{"formula": "cubic CaS(100) with a cubic AuZn(100) overlayer", "xc": "r2SCAN+rVV10", "shortest interatomic distance across the interface [angstrom]": 2.25, "interface dipole Δ [eV]": 1.72}
{"formula": "Pd6La2P", "sg": "R-3m, no. 166", "xc": "DFT (r2SCAN)", "Drude plasma energy ħΩ_p [eV]": 3.52, "v_F,rms [×10⁵ m/s]": 4.00, "ρλ [×10⁻¹⁶ Ω m²]": 17.4, "min. plasma freq. [eV]": 3.19, "plasma frequency along the direction where it is highest [eV]": 4.10, "best-axis ρλ [×10⁻¹⁶ Ω m²]": 14.3}
{"formula": "PaInMg2O6", "sg": "R3, no. 146", "xc": "hybrid DFT (HSE06)", "calculated band gap [eV]": 5.02}
{"formula": "tetragonal Mo5Si3", "case": "dilute Mn solute", "xc": "DFT (r2SCAN)", "remark": "it replaces Mo; with a chemical potential of -0.31 eV for the replaced atom", "E_sol relative to the pure solute element [eV]": -0.23}
{"formula": "MnP-type PdSi", "sg": "Pnma, no. 62", "xc": "HISS", "N(E) within ~0.2 eV of E_F [states/eV per atom]": 0.222, "arithmetic mean of the Voigt and Reuss shear moduli [GPa]": 69.61, "VRH Young's modulus [GPa]": 184.2, "VRH Poisson's ratio": 0.323, "v_L (polycrystal) [km s⁻¹]": 5.876, "polycrystalline shear wave velocity [km s⁻¹]": 3.003}
{"formula": "α-GaN", "xc": "DFT (r2SCAN)", "maximum longitudinal piezoelectric modulus e [C/m²]": 0.75, "largest longitudinal piezoelectric modulus d [pC/N]": 2.5, "largest piezoelectric shear constant d [pC/N]": 3.6, "magnitude of d_h [pC/N]": 0.1, "longitudinal g_max [mV m/N]": 25.9, "maximum thickness-mode electromechanical coupling coefficient k_t² [%]": 1.5}
{"formula": "Fe6VGe", "sg": "P4/mmm, no. 123", "xc": "DFT (r2SCAN)", "average volume per atom [Å3/atom]": 12.0}
{"formula": "Ga5P2As2Sb", "sg": "C2, no. 5", "xc": "DFT-LDA", "hole effective mass (harmonic mean over directions) [m0]": 0.106}
{"formula": "MgCa5S6", "sg": "C2/m, no. 12", "xc": "DFT (r2SCAN)", "hole Fröhlich parameter α_h": 2.15, "E_bind of the hole polaron [meV]": 94, "h⁺ polaron eff. mass [m0]": 1.4, "⟨ħω_LO⟩ [meV]": 42}
{"formula": "Cr2MnK2Te6", "sg": "C2/m, no. 12", "xc": "r2SCAN+rVV10", "mean Bader charge on potassium atoms [e]": 0.79, "mean Bader charge on manganese atoms [e]": 0.92, "mean Bader charge on chromium atoms [e]": 1.04, "mean Bader charge on tellurium atoms [e]": -0.76}
{"formula": "HfCo2Ge", "sg": "Fm-3m, no. 225", "xc": "DFT (r2SCAN)", "average volume per atom [Å3/atom]": 13.5}
{"formula": "alpha-Li3N", "case": "+2.4% biaxial strain in the (0001) plane, other dimensions held", "xc": "DFT-LDA", "remark": "doubtful", "electron band mass [m0]": 0.32}
{"formula": "Be2Cu", "sg": "I4/mmm, no. 139", "case": "spin-orbit: if heavy", "xc": "r2SCAN with the coupling to phonons", "Sommerfeld coefficient γ (r2SCAN, SOC-corrected where applicable) [mJ/(mol K²)]": 1.55}
{"formula": "(100) Cu2SrO2 surface", "sg": "I41/amd, no. 141", "xc": "r2SCAN+rVV10", "surface ionization potential (IP) [eV]": 3.82}
{"formula": "(103) Ir2CeSi2 surface", "sg": "I4/mmm, no. 139", "case": "top layer Ir, then Si, pattern: 2 of 2 that end so", "xc": "DFT (r2SCAN)", "mean tensile surface stress (τ_11 + τ_22)/2 [N/m]": -1.2}
{"formula": "NiCa2C2", "sg": "C2/c, no. 15", "xc": "DFT (r2SCAN)", "remark": "metallic, and in good metals electrons carry most of the heat", "B/G ratio": 2.72, "longitudinal acoustic velocity [km s⁻¹]": 5.53, "sound velocity v_T (shear mode) [km s⁻¹]": 2.74, "Debye velocity [km s⁻¹]": 3.08, "characteristic Debye temperature Θ [K]": 356, "minimal lattice thermal conductivity (k_min) [W/(m K)]": 0.92}